DFT results

Calculations on barium chromium plutonium oxide (Ba3CrPu2O9) (P-3m1, no. 164) with DFT-r2SCAN yield a N_v at room temperature of 5.5e+20 cm^-3, an energy separation to the next valence band of the same spin of 0.03 eV and an energy spacing ΔE between the α- and β-spin valence-band tops of 0.14 eV.
With r2SCAN+U, we obtain for sodium tungsten fluoride (Na3WF8) (C2/c, no. 15) a N_v at room temperature of 8.9e+20 cm^-3, an energy separation to the next valence band of the same spin of 0.00 eV and an energy spacing ΔE between the α- and β-spin valence-band tops of 2.48 eV.
With r2SCAN+U, we obtain for hexagonal dysprosium manganite (P63cm, no. 185) a N_v at room temperature of 3.4e+20 cm^-3, an energy separation to the next valence band of the same spin of 0.00 eV and an energy spacing ΔE between the α- and β-spin valence-band tops of 0.45 eV.
Calculations on MgCrP2O7 (P-1, no. 2) with r2SCAN+U yield a N_v at room temperature of 1.3e+21 cm^-3, an energy separation to the next valence band of the same spin of 0.00 eV and an energy spacing ΔE between the α- and β-spin valence-band tops of 2.33 eV.
With DFT-r2SCAN, we obtain for bismuth americium tin oxide (BiAm3Sn4O14) (R-3m, no. 166) a N_v at room temperature of 2.4e+20 cm^-3, an energy separation to the next valence band of the same spin of 0.00 eV and an energy spacing ΔE between the α- and β-spin valence-band tops of 2.27 eV.
With r2SCAN+U, we obtain for magnesium chromium oxide (MgCr2O6) (Amm2, no. 38) a N_v at room temperature of 1e+21 cm^-3, an energy separation to the next valence band of the same spin of 0.02 eV and an energy spacing ΔE between the α- and β-spin valence-band tops of 0.37 eV.
With DFT-r2SCAN, we obtain for Gd(SeO3)F (P-1, no. 2) a N_v at room temperature of 1.1e+20 cm^-3, an energy separation to the next valence band of the same spin of 0.05 eV and an energy spacing ΔE between the α- and β-spin valence-band tops of 0.06 eV.
Calculations on barium vanadium oxide (BaV4O8) (C2/m, no. 12) with r2SCAN+U yield a N_v at room temperature of 6.9e+19 cm^-3, an energy separation to the next valence band of the same spin of 0.26 eV and an energy spacing ΔE between the α- and β-spin valence-band tops of 2.43 eV.
With r2SCAN+U, we obtain for lead indium chromium fluoride (PbInCrF6) (P-31c, no. 163) a N_v at room temperature of 2.4e+20 cm^-3, an energy separation to the next valence band of the same spin of 0.04 eV and an energy spacing ΔE between the α- and β-spin valence-band tops of 0.19 eV.
Calculations on MgMn6Nb4O18 (P3) with r2SCAN+U yield a N_v at room temperature of 2.9e+20 cm^-3, an energy separation to the next valence band of the same spin of 0.00 eV and an energy spacing ΔE between the α- and β-spin valence-band tops of 0.12 eV.
With r2SCAN+rVV10, we obtain for EuInI3 (Cmcm) a N_v at room temperature of 2.6e+21 cm^-3, an energy separation to the next valence band of the same spin of 0.00 eV and an energy spacing ΔE between the α- and β-spin valence-band tops of 1.94 eV.
Calculations on Na3NpPu3S8 (R-3m) with r2SCAN+rVV10 yield a N_v at room temperature of 6.2e+20 cm^-3, an energy separation to the next valence band of the same spin of 0.00 eV and an energy spacing ΔE between the α- and β-spin valence-band tops of 0.07 eV.
With r2SCAN+U+rVV10, we obtain for Fe2PdBr6Cl2 (P-3, no. 147) a N_v at room temperature of 2.6e+20 cm^-3, an energy separation to the next valence band of the same spin of 0.00 eV and an energy spacing ΔE between the α- and β-spin valence-band tops of 0.48 eV.
With r2SCAN+U, we obtain for barium yttrium iron oxide (BaYFeO4) (Pnma, no. 62) a N_v at room temperature of 1.6e+20 cm^-3, an energy separation to the next valence band of the same spin of 0.00 eV and an energy spacing ΔE between the α- and β-spin valence-band tops of 0.21 eV.
With r2SCAN+rVV10, we obtain for rubidium gallium neptunium chloride (Rb2GaNpCl6) (P-1, no. 2) a N_v at room temperature of 2.1e+20 cm^-3, an energy separation to the next valence band of the same spin of 0.09 eV and an energy spacing ΔE between the α- and β-spin valence-band tops of 1.41 eV.
Calculations on lanthanum magnesium niobium oxide (La2MgNbO6) (P21/c, no. 14) with DFT-r2SCAN yield a N_v at room temperature of 3.1e+20 cm^-3 and an energy separation to the next valence band of the same spin of 0.00 eV.
Calculations on rubidium cerium hafnium sulfide (Rb2Ce2HfS6) (C2/m, no. 12) with r2SCAN+rVV10 yield a N_v at room temperature of 1.1e+21 cm^-3, an energy separation to the next valence band of the same spin of 0.00 eV and an energy spacing ΔE between the α- and β-spin valence-band tops of 2.01 eV.
Calculations on calcium gallium molybdenum oxide (Ca2GaMoO6) (P21/c, no. 14) with r2SCAN+U yield a N_v at room temperature of 5.7e+20 cm^-3, an energy separation to the next valence band of the same spin of 0.00 eV and an energy spacing ΔE between the α- and β-spin valence-band tops of 1.76 eV.
Calculations on La3MnO6 (Cmc21) with r2SCAN+U yield a N_v at room temperature of 7.9e+20 cm^-3, an energy separation to the next valence band of the same spin of 0.00 eV and an energy spacing ΔE between the α- and β-spin valence-band tops of 1.10 eV.
With DFT-r2SCAN, we obtain for Na2Cr2SbS6 (C2/m, no. 12) a N_v at room temperature of 1.7e+20 cm^-3, an energy separation to the next valence band of the same spin of 1.22 eV and an energy spacing ΔE between the α- and β-spin valence-band tops of 1.08 eV.
With r2SCAN+U+rVV10, we obtain for potassium cobalt vanadium chloride (KCoVCl6) (C2, no. 5) a N_v at room temperature of 1.6e+20 cm^-3, an energy separation to the next valence band of the same spin of 0.05 eV and an energy spacing ΔE between the α- and β-spin valence-band tops of 0.54 eV.
Calculations on NaV3(SO4)2(OH)6 (R-3m, no. 166) with r2SCAN+U yield a N_v at room temperature of 7.5e+20 cm^-3, an energy separation to the next valence band of the same spin of 0.02 eV and an energy spacing ΔE between the α- and β-spin valence-band tops of 1.97 eV.
With DFT-r2SCAN, we obtain for magnesium tantalum fluoride (MgTaF6) (P-1, no. 2) a N_v at room temperature of 8.3e+20 cm^-3.
Calculations on indium plutonium tin bromide (InPuSn2Br8) (P2/m, no. 10) with r2SCAN+rVV10 yield a N_v at room temperature of 9.8e+18 cm^-3, an energy separation to the next valence band of the same spin of 0.15 eV and an energy spacing ΔE between the α- and β-spin valence-band tops of 0.10 eV.